First-principles data

With r2SCAN, we obtain for SrLa2MgRh (P4/mmm) a field gradient Vzz (Rh) of -23.0 ×10²¹ V/m² and a field gradient's asymmetry (Rh) of 0.00.

With r2SCAN, we obtain for Y3HfNi8 (R3m) a unscreened plasma energy of free electrons of 2.70 eV, a least unscreened plasma energy over polarisations of 2.48 eV, a lowest plasmon of 13.43 eV, a plasmonic quality −ε1/ε2 at 633 nm of 0.46, a sunlight absorbed by an opaque piece of 36 % and a daylight through a 10 nm film of 20 %.

Calculations on PbCd4Te4Se (Imm2) with PET-MAD-S 1.6+D3(BJ) (machine-learned potential) yield a formation energy of -0.51 eV per atom.

With r2SCAN + spin-orbit coupling, we obtain for Na2VBr2Cl2 (Cmmm) an orbital moments (spins along [1 −0.01 0], V) of -0.015 μB.